Crystal, Symmetry, Theory, Energy above hull (E_hull) [meV atom⁻¹], Cohesive energy per atom [eV per atom], Crystal density [g/cc]
MgSO3, P2_1/c, DFT-r2SCAN, 106, 4.63, 2.88